DFT results

formula & symmetry & system & functional & result & experiment \\
\hline
CsV3O8 (cesium trivanadate) & P2_1/m, No. 11 & - & DFT-r2SCAN & shear elastic modulus 16.8 GPa; modulus of elasticity in tension 42.8 GPa; ν 0.28; density 3.89 g/cc; B 28.9 GPa; A_U 4.0 & - \\
AlRuTi6 & C2/m, No. 12 & - & DFT-r2SCAN & shear elastic modulus 64.8 GPa; modulus of elasticity in tension 167 GPa; ν 0.28; density 5.32 g/cc; B 129 GPa; A_U 0.12 & - \\
Fe5Ti3P4 & Pm, No. 6 & - & DFT-r2SCAN & shear elastic modulus 108 GPa; modulus of elasticity in tension 267 GPa & - \\
Co20Mn3B6 & Fm-3m, No. 225 & - & DFT-r2SCAN & shear elastic modulus 107 GPa; modulus of elasticity in tension 273 GPa; ν 0.27; density 8.23 g/cc; B 200 GPa; A_U 0.07 & - \\
PbAgEr & P-62m, No. 189 & - & DFT-r2SCAN & shear elastic modulus 35.6 GPa; modulus of elasticity in tension 92.4 GPa; ν 0.30; density 11.1 g/cc; B 75.7 GPa; A_U 0.25 & - \\
Co2YGe2 & I4/mmm, No. 139 & - & DFT-r2SCAN & shear elastic modulus 74 GPa; modulus of elasticity in tension 184 GPa & - \\
Fe8NbZr3 & R3m, No. 160 & - & DFT-r2SCAN & shear elastic modulus 87.2 GPa; modulus of elasticity in tension 217 GPa; ν 0.25; density 7.71 g/cc; B 143 GPa; A_U 0.07 & - \\
Pt3KP & P4mm, No. 99 & - & DFT-PBEsol & shear elastic modulus 57 GPa; modulus of elasticity in tension 152 GPa & - \\
Y2SbS & Pnma, No. 62 & - & DFT-PBEsol & shear elastic modulus 45 GPa; modulus of elasticity in tension 113 GPa & - \\
marcasite-type MnSb2 & Pnnm & - & DFT-r2SCAN & shear elastic modulus 31.4 GPa; modulus of elasticity in tension 79.0 GPa; ν 0.26; density 6.80 g/cc; B 51.0 GPa; A_U 1.7 & - \\
K2Si4O9 & C2/m & - & DFT-r2SCAN & shear elastic modulus 23 GPa; modulus of elasticity in tension 55 GPa & K2Si4O9 (amorphous): shear modulus 19.35 GPa, Young's modulus 48 GPa \\
Nb2VS9 & P21/m & - & r2SCAN+D4 & shear elastic modulus 26 GPa; modulus of elasticity in tension 64 GPa & - \\
Os4Tb3Ge13 & Pm-3n, No. 223 & - & DFT-r2SCAN & shear elastic modulus 71.7 GPa; modulus of elasticity in tension 181 GPa; ν 0.26; density 9.84 g/cc; B 128 GPa; A_U 0.04 & - \\
PaSmO4 & I4_1/amd, No. 141 & nonmagnetic calculation & DFT-r2SCAN & shear elastic modulus 81.5 GPa; modulus of elasticity in tension 216 GPa & - \\
CeK2Si6O15 & C2/c, No. 15 & - & DFT-r2SCAN & shear elastic modulus 19.6 GPa; modulus of elasticity in tension 51.5 GPa; ν 0.31; density 3.08 g/cc; B 45.1 GPa; A_U 3.9 & - \\
Au2Ca5Sb & I4/mcm, No. 140 & - & DFT-r2SCAN & shear elastic modulus 19.5 GPa; modulus of elasticity in tension 50.2 GPa; ν 0.29; density 5.15 g/cc; B 38.6 GPa; A_U 0.57 & - \\
Ta8Sn & R-3 & - & DFT-r2SCAN & shear elastic modulus 57 GPa; modulus of elasticity in tension 157 GPa & - \\
ZrTe3 (zirconium tritelluride) & P2_1/m, No. 11 & - & r2SCAN+rVV10 & shear elastic modulus 19 GPa; modulus of elasticity in tension 48 GPa & - \\
Pd6Sr2Ge & C2/m, No. 12 & - & DFT-r2SCAN & shear elastic modulus 35 GPa; modulus of elasticity in tension 94 GPa & - \\
Ga4Pt2YCa & Amm2, No. 38 & - & DFT-r2SCAN & shear elastic modulus 46.3 GPa; modulus of elasticity in tension 120 GPa; ν 0.29; density 8.92 g/cc; B 92.3 GPa; A_U 0.85 & - \\
BaVF4 & Cmcm & - & r2SCAN+U & shear elastic modulus 21.7 GPa; modulus of elasticity in tension 56.9 GPa; ν 0.31; density 4.81 g/cc; B 43.3 GPa; A_U 2.6 & - \\
CoLaN3 & C2/m, No. 12 & - & DFT-r2SCAN & shear elastic modulus 22 GPa; modulus of elasticity in tension 61 GPa & - \\
ZnCoO5P & P-1, No. 2 & - & r2SCAN+U & shear elastic modulus 57.9 GPa; modulus of elasticity in tension 149 GPa; ν 0.29; density 4.51 g/cc; B 113 GPa; A_U 0.46 & - \\
Ir12SrBa3Na2K2Ge12 & P4mm, No. 99 & - & DFT-r2SCAN & shear elastic modulus 34 GPa; modulus of elasticity in tension 84 GPa & - \\